Simulation summary

| formula | symmetry | functional | result |
|---|---|---|---|
| W2MoSi6 | C222 | PW91 | unit cell volume (18 atoms) 245.9 Å³ |
| MoCa3O6 | C2/m, No. 12 | DFT-HSE06 | unit cell volume 261.2 Å³; number of formula units Z 2 |
| Nb2Si | P63/mmc | PET-OMat-S (machine-learned potential) | unit cell volume (6 atoms) 98.98 Å³ |
| chalcopyrite copper indium selenide | - | r²SCAN+D3(BJ) | unit cell volume (Z = 4) 386.5 Å³; volume per atom 24.16 Å³ |
| LuSbSe | I4/mmm, No. 139 | DFT-HSE06 | conventional cell volume (Z = 4) 293.3 Å³ |
| beta-HGaO2 | - | PET-OMAD-S (machine-learned potential) | conventional cell volume 62.81 Å³; number of atoms in the cell 8 |
| C9H17CoN6 | P-1, No. 2 | r²SCAN+rVV10 | cell volume V (66 atoms) 577.5 Å³; volume per atom 8.750 Å³ |
| gamma-TiAl | P4/mmm | HSEsol | conventional cell volume (2 atoms) 31.80 Å³; volume per atom 15.90 Å³ |
| VAg3Se4 | P-43m, No. 215 | SevenNet-l3i5 (machine-learned potential) | unit cell volume (8 atoms) 246.6 Å³ |
| Ti5Pt3 | Cmmm | optB88-vdW | unit-cell volume 254.4 Å³; number of formula units Z 2 |
| technetium | Fm-3m, No. 225 | PET-OMAD-S (machine-learned potential) | unit cell volume 56.32 Å³; number of atoms in the cell 4 |
| ZnCuYMg | F-43m, No. 216 | DFT-HSE06 | conventional cell volume 308.5 Å³; number of atoms in the cell 16 |
| Rh4Y4Si7 | Imm2, No. 44 | DFT-r2SCAN | conventional cell volume (30 atoms) 540.9 Å³ |
| Zn3PBr2F | Pm | r²SCAN+rVV10 | volume of the unit cell (Z = 1) 175.8 Å³ |
| Al2GaB3N6 | Amm2, No. 38 | PBE+D3(BJ) | unit cell volume 273.1 Å³; number of formula units Z 2 |
| BaAu2SiS2Se2 | P21212 | MACE-MPA-0 (machine-learned potential) | conventional cell volume (16 atoms) 441.4 Å³ |
| NbIn3O4 | Imm2, No. 44 | MACE-MPA-0 (machine-learned potential) | unit cell volume 310.7 Å³; number of atoms in the cell 16 |
| GeVTe6 | C2/m, No. 12 | DFT-r2SCAN | unit cell volume 995.8 Å³; number of atoms in the cell 32 |
| SnCd2GeP4 | I-4, No. 82 | PET-MAD-S 1.6 (machine-learned potential) | cell volume 383.6 Å³; number of formula units Z 2 |
| ZrSn2S4Te2 | P-3m1, No. 164 | r²SCAN+rVV10 | cell volume 234.3 Å³; number of atoms in the cell 9 |
| NiMo | Pmma, No. 51 | DFT-r2SCAN | volume of the conventional unit cell (4 atoms) 51.50 Å³ |
| Ru2CaP2 | I4/mmm, No. 139 | DFT-PBEsol | volume of the unit cell 156.7 Å³; number of atoms in the cell 10 |
| NbHfEuKO6 | F-43m, No. 216 | PET-OMat-S (machine-learned potential) | cell volume V 549.6 Å³; number of formula units Z 4 |
| PtCeSi2 | Cmcm, No. 63 | DFT-r2SCAN | conventional cell volume (16 atoms) 304.6 Å³; volume per atom 19.04 Å³ |